DFT results

| Formula | Space group | Functional | Result |
|---|---|---|---|
| RaCdOTe | P63mc | r²SCAN+rVV10 | unit cell volume 234.2 Å³; number of formula units Z 2 |
| W4S3O5 | Cm, No. 8 | PBE+D3(BJ) | unit cell volume 347.3 Å³; number of atoms in the cell 24 |
| NbW2Mo3 | C2/m, No. 12 | DFT (PBEsol) | unit cell volume (12 atoms) 189.3 Å³ |
| CaPb2SnTe2S2 | P2/m, No. 10 | hybrid DFT (HSE06) | unit cell volume 238.2 Å³; number of atoms in the cell 8 |
| NaCuO2 | Pnma, No. 62 | DFT (r2SCAN) | unit cell volume (16 atoms) 179.8 Å³; volume per atom 11.24 Å³ |
| Zn2SSe | P-4m2, No. 115 | AM05 | unit cell volume 83.75 Å³; number of formula units Z 1 |
| B2 TiCu | Pm-3m, No. 221 | DFT (r2SCAN) | unit cell volume (Z = 1) 28.82 Å³ |
| ZrAuCuZn | F-43m, No. 216 | PET-OMat-S (machine-learned potential) | unit cell volume (Z = 4) 266.5 Å³ |
| Zr2CoNiGeSb | R3m, No. 160 | DFT (r2SCAN) | unit cell volume (hexagonal axes) 318.6 Å³; number of atoms in the cell 18 |
| La2SeO5 | Aem2, No. 39 | r²SCAN+rVV10 | unit cell volume (Z = 8) 1053 Å³ |
| Y4MnN5 | P3m1, No. 156 | DFT (r2SCAN) | unit cell volume (80 atoms) 1114 Å³ |
| K2InBiO | P2_1/m, No. 11 | r²SCAN+rVV10 | unit cell volume 295.9 Å³; number of formula units Z 2 |
| beta-cristobalite SiO2 | I-42d | DFT (PBEsol) | unit cell volume (12 atoms) 184.0 Å³; volume per atom 15.33 Å³ |
| PdNiGe | Pmn21 | DFT (PBEsol) | unit cell volume (Z = 4) 158.7 Å³ |
| rock-salt AlP | Fm-3m | SevenNet-l3i5 (machine-learned potential) | unit cell volume 126.9 Å³; number of atoms in the cell 8 |
| PbBiO2Cl | Cmcm | revTPSS | unit cell volume (Z = 4) 390.8 Å³; volume per atom 19.54 Å³ |
| CdZnSe2 | R3m | DFT (PBEsol) | unit cell volume (hexagonal axes) 301.2 Å³; number of formula units Z 3 |
| NiO2 | Fd-3m, No. 227 | MACE-MPA-0 (machine-learned potential) | unit cell volume 501.2 Å³; number of atoms in the cell 48 |
| In4AlN2Sb3 | R3m, No. 160 | r²SCAN+SOC | unit cell volume (hexagonal axes) 757.1 Å³; number of atoms in the cell 30 |
| SiC | Iba2, No. 45 | DFT (PBE) | unit cell volume (Z = 8) 162.6 Å³ |
| KLaTa2O6 | Fm-3m, No. 225 | optB88-vdW | unit cell volume (Z = 4) 526.6 Å³ |
| Hf24Ge15Bi | Imm2 | DFT (r2SCAN) | unit cell volume (Z = 2) 1523 Å³ |
| La2Co3 | Cmce, No. 64 | DFT (r2SCAN) | unit cell volume (Z = 4) 399.6 Å³ |
| CdZn4Te4S | I-4, No. 82 | r²SCAN+rVV10 | unit cell volume (20 atoms) 543.8 Å³ |